Formula & Space group & Case & Functional & Remark & Result \\
\hline
LiMn2F7 & C2/c & - & r²SCAN+U & - & site moments (Mn) 3.29 μB \\
Pt$_5$ZnP & P4/mmm & (100) surface, Pt$_2$Zn termination above Pt$_3$P and, on the other side, Pt$_3$P termination above Pt$_2$Zn & DFT-r2SCAN & - & mean surface energy 1.91 J/m²; mean tensile surface stress averaged over directions 2.4 N/m \\
SrFeOSe & Cmc2$_1$ & - & DFT-r2SCAN & - & Neel temperature 221 K; mean field temperature 572 K; Curie Weiss temperature -445 K; magnon bandwidth 82 meV; fastest magnon speed 30 km/s; slowest magnon speed 7.0 km/s \\
CaPd$_4$Ga$_3$ & P6$_3$/mmc & (11$\bar{2}$0) surface & DFT-r2SCAN & - & surface energy 1.09 J/m2 \\
Mg$_3$Al$_3$Sb$_3$SO$_2$ & Cm & on the lattice of Cd3Al3Sb3SO2 & DFT-r2SCAN & - & lowest optical phonon at the zone centre (negative if imaginary) 30.14 cm⁻¹ \\
Mg$_5$Hf$_3$ & P4/mmm & - & DFT-r2SCAN & - & states at Fermi level with spin-orbit coupling 0.67 per eV per atom; cohesive energy with spin-orbit coupling 3.30 eV/atom \\
BiSbSi$_2$O$_7$ & C2 & - & rSCAN & - & calculated smallest direct gap 2.602 eV \\
CaGeN$_2$(100) grown on Sc$_2$S$_3$(001) & - & - & r²SCAN+rVV10 & - & work of separation 1.63 J/m²; shortest distance across 1.99 Å; interface dipole -0.111 eV \\
NH4NaMnP2O7·3H2O & Cc & - & r²SCAN+U & - & net moment 0.00 μB/atom \\
Sc$_{12}$Co$_6$Ag & Im$\bar{3}$ & - & DFT-r2SCAN & - & quadrupole coupling size (Co) 51.0 MHz; highest NQR line (Co) 10.6 MHz; field gradient Vzz (Ag) 0.00 ×10²¹ V/m² \\
La$_2$PdAg & P2$_1$/m & - & DFT-r2SCAN & - & elastic constant (C46) 1.5 GPa \\
NOF$_3$ & P2$_1$/c & (011) surface & r²SCAN+rVV10 & - & surface energy 0.10 J/m2 \\
HfZrCo & Fmmm & - & r²SCAN with spin–orbit coupling & - & orbital moments (spins along a, Co) 0.046 μB \\
SrCa$_6$La & C2/m & - & DFT-r2SCAN & - & net moment 0.00 μB/atom \\
Y$_4$BS$_3$ & Cmmm & - & DFT-r2SCAN & metallic, and in good metals electrons carry most of the heat & bulk over shear modulus 1.42; longitudinal sound speed 6.19 km/s; transverse sound speed 3.73 km/s; mean sound speed 4.12 km/s; Debye temperature 445 K; minimum lattice thermal conductivity 1.0 W/(m K) \\
Rb$_2$ZnNp$_3$O$_{12}$ & C2/m & - & r²SCAN+U & - & nearest neighbours (Np–O) 1.86 Å; nearest neighbours (Zn–O) 2.04 Å; nearest neighbours (Rb–O) 3.21 Å \\